formula; space group; functional; remark; result
HgPdO2; #14; G0W0 with the Bethe-Salpeter equation (from r2SCAN); estimated for the indirect exciton, with the direct one at 1.97 eV; theoretical G0W0+BSE optical gap 1.67 eV
perovskite LaInO3; -; G0W0 with the Bethe-Salpeter equation (from r2SCAN); -; "theoretical G0W0+BSE optical gap 4.44 eV; lowest direct exciton energy (G0W0+BSE) 4.44 eV; theoretical binding energy of the exciton associated with the optical gap 0.26 eV"